When SrN<sub>2</sub>O<sub>6</sub>(110) with an YF<sub>3</sub>(010) overlayer is calculated with r2SCAN+rVV10, the interfacial work of separation is 0.48 J/m2, the shortest nearest-neighbour distance across the interface is 2.40 Å and the interface dipole is 0.12 eV.
When Fm-3m ThP(100) on P63mc MoN(10-10) is calculated with r2SCAN+rVV10, the interfacial work of separation is 2.47 J/m2 and the shortest nearest-neighbour distance across the interface is 2.46 Å.